DFT results

At the DFT (r2SCAN) level, the yttrium niobium nitride YNbN2 [I41/amd, #141] shows a unit cell volume (Z = 4) of 197.6 Å³.
At the rev-vdW-DF2 level, PI3 [P63, #173] shows a conventional cell volume (Z = 2) of 307.6 Å³ and a volume per atom of 38.45 Å³.
According to DFT (r2SCAN), Li2Pd2O3 [Immm] has a volume of the unit cell of 306.6 Å³, a number of formula units Z of 4 and a volume per atom of 10.95 Å³.
At the DFT (PBEsol) level, the aluminum arsenide AlAs shows a unit-cell volume of 187.6 Å³ and a number of formula units Z of 4.